Q: What does r²SCAN+rVV10+SOC give for Cd3MgS4 (C2/m)?
A: The unit-cell volume is 310.7 Å³ and the number of formula units Z is 2.

Task: estimate the DFT-HSE06 result for Sn4NiIr (P4/mmm).
Answer: cell volume V (6 atoms) 123.1 Å³